| crystal | symmetry | system | theory | remark | result |
|---|---|---|---|---|---|
| HfVNi2Ge2 | Pmm2 | periodic 1/1 multilayer | GGA-PBEsol | - | reflectance at 589 nm 50.98 %; refractive index n (λ = 589 nm) 3.749; refractive index n (λ = 193 nm) 1.688; absorption index k at 193 nm 2.286 |
| InAl2N2As | P3m1 | at the lattice parameters of GaAl2N2As | r²SCAN | doubtful | reflectance at 589 nm 43.05 %; refractive index n (λ = 589 nm) 1.647 |
| GeSnTe2 | P4/mmm | - | HLE17 | - | reflectance at 589 nm 68.63 %; refractive index n (λ = 589 nm) 3.975; absorption index k at 589 nm 5.093; refractive index n (λ = 193 nm) 1.426; absorption index k at 193 nm 0.860 |
| IrRh2Pt12 | I4/m | 5 GPa | GGA-PBEsol | - | reflectance at 589 nm 78.36 %; refractive index n (λ = 589 nm) 2.088; absorption index k at 589 nm 5.390; refractive index n (λ = 193 nm) 1.140; absorption index k at 193 nm 1.389 |
| PdPtNi3GeSi3 | Pm | - | vdW-DF2 | - | reflectance at 589 nm 59.26 %; refractive index n (λ = 589 nm) 3.040; absorption index k at 589 nm 3.678; refractive index n (λ = 193 nm) 1.306; absorption index k at 193 nm 2.248 |
| RbGeO | I4/mmm | - | mTASK | - | reflectance at 589 nm 74.03 %; refractive index n (λ = 589 nm) 0.822; absorption index k at 589 nm 3.057; refractive index n (λ = 193 nm) 1.725; absorption index k at 193 nm 0.447 |
| TaPt2Ni | I4/mmm | - | BEEF-vdW | - | reflectance at 589 nm 56.95 %; refractive index n (λ = 589 nm) 5.101; absorption index k at 589 nm 3.189; refractive index n (λ = 193 nm) 1.413; absorption index k at 193 nm 2.087 |